First-principles data

compound	space group	method	result
Ti$_2$V$_2$N	P4/mmm, #123	DFT (PBEsol)	cell volume V (5 atoms) 64.32 Å³
Pd$_2$GaSi	P2$_1$, #4	DFT (r2SCAN)	volume of the conventional unit cell (8 atoms) 115.0 Å³
Pt$_2$IrZn	Cmmm, #65	vdW-DF2	unit cell volume (Z = 2) 131.1 Å³
Y$_2$Sc$_2$AlN$_5$	I4/mmm, #139	PET-OMAD-S (machine-learned potential)	conventional cell volume 242.0 Å³; number of formula units Z 2; volume per atom 12.10 Å³